Computed values

1. CuZn3B6O13 in Cm: r²SCAN+U volume of the unit cell (Z = 2) 414.9 Å³
2. Sr2ZnO2Br2 in I4/mmm: r²SCAN+rVV10 volume of the conventional unit cell 273.4 Å³, number of formula units Z 2